{"formula": "Zn8BN", "sg": "P3m1", "xc": "r²SCAN", "density [g/cm³]": 6.27, "energy above competing phases [meV/atom]": 40, "cohesive energy [eV/atom]": 2.51, "states at Fermi level [per eV per atom]": 0.17}
{"formula": "titanium tritelluride", "sg": "P2₁/m, no. 11", "xc": "r²SCAN+rVV10", "density [g/cm³]": 6.56, "energy above competing phases [meV/atom]": 40, "cohesive energy [eV/atom]": 3.69, "states at Fermi level [per eV per atom]": 0.34}
{"formula": "KCrUO6", "sg": "P21/c", "xc": "r²SCAN+U", "density [g/cm³]": 5.03, "energy above competing phases [meV/atom]": -36}
{"formula": "trigonal yttrium oxysulfide", "xc": "r²SCAN", "bulk modulus [GPa]": 127}
{"formula": "SnGe (101̄0) surface", "sg": "P3̄m1, no. 164", "case": "H-capped slab of thickness 3.7 Å", "xc": "GGA-PBEsol", "surface energy relative to the bulk and H2 molecules [J/m²]": 0.280}
{"formula": "Sr₃P₂O₈", "sg": "R3̄m, no. 166", "case": "in the Ba₃P₂O₈ lattice", "xc": "r²SCAN", "calculated smallest direct gap [eV]": 5.694}
{"formula": "zinc blende ZnTe", "case": "at a pressure of 1 GPa", "experiment": "ZnTe (F-43m) at ambient pressure: band gap 2.26 eV (bulk)", "xc": "HSE06@PBE", "calculated smallest direct gap [eV]": 2.308}
{"formula": "sodium metavanadate", "sg": "Pnma, no. 62", "experiment": "NaVO3 (C2/c): formation enthalpy -2.3868 eV/atom (298 K)", "xc": "r²SCAN", "formation energy [eV/atom]": -2.48}